9M-barium iridate by r2SCAN meta-GGA -> states at the Fermi level per eV per atom of its element (Ba 5d) 0.043, states at the Fermi level per eV per atom of its element (Ir 5d) 0.84, states at the Fermi level per eV per atom of its element (O 2p) 0.21
Ti3Cd in P63/mmc, #194 by r2SCAN+SOC -> volume 17.8 Å³/atom
Y3Pd2Si3 in Cmcm by r2SCAN meta-GGA -> mean on site force constant (Y) 115 N/m, mean on site force constant (Pd) 95 N/m, mean on site force constant (Si) 121 N/m
ScZr2Ir4Zn in R-3m by r2SCAN meta-GGA -> quadrupole coupling size (Zr) 3.04 MHz, highest NQR line (Zr) 0.911 MHz, field gradient Vzz (Zn) 0.20 ×10²¹ V/m², field gradient's asymmetry (Zn) 0.00, quadrupole coupling size (Zn) 0.579 MHz, highest NQR line (Zn) 0.174 MHz